Computed values

1. rhombohedral Ti4MoV3C4 in R3m, rhombohedral: PET-OMAD-S (machine-learned potential) (remark: doubtful: the cell is unstable against strain in DFT) bulk modulus K 169 GPa
2. tetragonal MgMnFe2C in P4/mmm, tetragonal: r²SCAN maximum local spin magnetic moment μ_spin within a sphere 3.02 Bohr magnetons
3. tetragonal barium trisulfide (100) on a monoclinic vanadium pentoxide (001) substrate: r2SCAN+rVV10 interfacial work of separation 0.703 J m-2, shortest film–substrate distance 2.62 Å, interface dipole barrier -2.20 eV
4. amorphous In85Mg15 oxide: r2SCAN+rVV10 (remark: a learned potential made the glass) Cahill-Watson-Pohl minimum thermal conductivity at T = 300 K 0.90 W/m·K, glass-limit thermal conductivity from Cahill's formula for T ≫ Θ_D 1.0 W/m·K, longitudinal sound velocity v_l 4.98 km/s, transverse speed of sound 2.55 km/s
5. Ni3Cu in Cmmm: r²SCAN net magnetic moment μ 0.48 μB per atom
6. alpha-BeO, B_Be–Va_O pair: HSE (remark: B_Be–v_O can rearrange into a lower defect) metastable (-1/0) charge transition level above the VBM 6.69 eV, metastable (-1/0) charge transition level below the CBM 2.88 eV, metastable (-2/-1) charge transition level above the VBM 8.30 eV, metastable (-2/-1) charge transition level below the CBM 1.27 eV
7. monoclinic Rb2CaZn2O4 in C2/m, monoclinic: r2SCAN shifted to the HSE06 gap n (λ = 589 nm, E nearly ⊥ ab) 1.80, RI at 589 nm (along b) 1.85, refractive index at 589 nm in a direction 8° from the a axis 1.86
8. orthorhombic Ag5VO4F2 in Amm2, orthorhombic: r2SCAN + spin-orbit coupling (remark: The undoped crystal's own electrons and holes change the coefficient by 10 μV/K or more up to 10¹⁹ per cm³ at 900 K, and the second set's often at heavier doping and lower temperature too. Those values hang on the gap, and on giving electrons and holes the same relaxation time. r2SCAN usually makes a gap too narrow. HSE06 gives these bands a gap of 1.97 eV) S (undoped, 600 K) -234 μV K⁻¹, S (undoped, 900 K) -216 μV K⁻¹
9. rhombohedral BiBO3 in R-3c, rhombohedral: r²SCAN mean atoms-in-molecules (AIM) basin volume for Bi 17.7 Å^3, mean atoms-in-molecules (AIM) basin volume for B 1.7 Å^3, mean atoms-in-molecules (AIM) basin volume for O 15.3 Å^3
10. orthorhombic EuY2TaO7 in Cmcm, orthorhombic: HSE calculated minimum direct band gap 3.15 eV
11. monoclinic Mn3CoB4 in Pm, monoclinic: r2SCAN+DMFT at 600 K with a fixed double counting percentage of magnetic-ion-derived states at the poorer edge of the DMFT gap E_g, reported as 0 if E_g is zero or set by a wide band 0.00 %
12. monoclinic Mg3Mn2Ti5N10 in P2_1/m, monoclinic: r²SCAN enthalpy of formation -1.43 eV/atom